HSE06 with spin-orbit coupling run on triclinic AlBi15O24 (space group P1, #1) finished: bandgap calculated using HSE06 with SOC = 3.15 eV, VBM spin splitting (HSE06) = 0.000 meV, HSE06 linear spin-splitting constant α_VBM = 0.08 eV Å, HSE06 Rashba fraction of the VBM spin texture = 20 %, single-axis spin fraction at the valence band edge in HSE06 = 94 %, HSE06-calculated overall uniaxial share of spin polarisation at the valence band edge = 94 %